DFT results

La2Al2Te (space group No. 166) | GGA-PBEsol | conventional cell volume (hexagonal axes, 15 atoms): 417.5 Å³